Simulation summary

Within r2SCAN with spin–orbit coupling, electron transport in La2GaN3 (lanthanum gallium nitride) [C2/c] is found to have a thermoelectric power at 300 K and a carrier density of 1e+18 cm⁻³ of -543 μV/K, a thermoelectric power at 300 K and a carrier density of 1e+19 cm⁻³ of -348 μV/K, a thermoelectric power at 300 K and a carrier density of 1e+20 cm⁻³ of -180 μV/K and a thermoelectric power at 300 K and a carrier density of 1e+21 cm⁻³ of -68 μV/K. Ge3Te4 [R-3m] was studied in the RPA on the volume (on r2SCAN's orbitals), where its RPA equilibrium volume equals 26.89 Å^3/atom. Within MACE-MPA-0 (machine-learned potential), intermetallic Pt2NiIrAl6 [P3m1] is found to have a mean atomic volume of 16 Å^3/atom. Within DFT-r2SCAN, Sr2MgIr4Sb3 (strontium magnesium iridium antimonide) [C222] is found to have a mean density of states in a window of roughly ±0.4 eV centred on EF of 0.489 states/eV per atom.